Calculated properties

TlIn(PO4)(OH) in Pna21, temperature: 300 / Boltzmann equation in r2SCAN / mean fractional phonon linewidth ⟨Γ/ω⟩ at T = 300 K from r²SCAN: 27.7 %